| Formula | Symmetry | Method | Resistivity times mean free path, ρλ (along c) [10⁻¹⁶ Ω m²] |
|---|---|---|---|
| AlGa | P-6m2, #187 | PBEsol | 4.345 |